First-principles data

Task: estimate the PET-OMAD-S (machine-learned potential) result for InScN2 (C2/m).
Answer: volume of the conventional unit cell 190.0 Å³ and number of formula units Z 4

Task: estimate the DFT-PBE result for NaCl-type yttrium monosulfide.
Answer: volume of the conventional unit cell 168.4 Å³ and number of atoms in the cell 8

Task: estimate the DFT (LDA) result for PtAg5 (Pmmm).
Answer: volume of the conventional unit cell 94.91 Å³ and number of atoms in the cell 6

Q: What does MACE-MPA-0+D3(BJ) (machine-learned potential) give for Zn3CdMg2Se6 (P3m1)?
A: The volume of the conventional unit cell (Z = 1) is 299.0 Å³.

Task: estimate the DFT-r2SCAN result for Ir5VTi6 (Cmmm).
Answer: volume of the conventional unit cell 353.8 Å³ and number of atoms in the cell 24

Q: What does MACE-MPA-0 (machine-learned potential) give for In3Cu3Sb2 (Pmm2)?
A: The volume of the conventional unit cell (8 atoms) is 183.5 Å³.

Task: estimate the r2SCAN+U+rVV10 result for Mn2Na3Cl8 (C2/m).
Answer: volume of the conventional unit cell 600.1 Å³, number of atoms in the cell 26 and volume per atom 23.08 Å³

Q: What does DFT-PBEsol give for MgZnTe2 (P-4m2)?
A: The volume of the conventional unit cell is 122.2 Å³ and the number of formula units Z is 1.

Q: What does PBE+D3(BJ) give for Sn2NbHfSe8 (Cm)?
A: The volume of the conventional unit cell is 588.0 Å³ and the number of atoms in the cell is 24.

Q: What does PBE+D3 give for CuSnO2 (P4mm)?
A: The volume of the conventional unit cell is 63.83 Å³ and the number of formula units Z is 1.

Task: estimate the r2SCAN+rVV10 result for Hf2Si2SbTe (P4/nmm).
Answer: volume of the conventional unit cell 250.0 Å³, number of formula units Z 2 and volume per atom 20.83 Å³

Task: estimate the LAK result for Zr2O (P-3m1).
Answer: volume of the conventional unit cell 50.09 Å³ and number of atoms in the cell 3

Q: What does Hartree-Fock give for chalcopyrite copper aluminium diselenide?
A: The volume of the conventional unit cell (Z = 4) is 395.3 Å³.

Q: What does MACE-MPA-0 (machine-learned potential) give for Sr2TiSnO6 (Fm-3m)?
A: The volume of the conventional unit cell is 519.9 Å³ and the number of atoms in the cell is 40.

Task: estimate the DFT (LDA) result for wurtzite gallium(III) arsenide (P63mc).
Answer: volume of the conventional unit cell 87.88 Å³ and number of formula units Z 2

Task: estimate the r2SCAN+U result for Cr2Si4O11 (P1).
Answer: volume of the conventional unit cell (Z = 1) 215.9 Å³